[HSE06] KScSeTe (R3m): volume of the unit cell (hexagonal axes, Z = 3) = 351.0 Å³, volume per atom = 29.25 Å³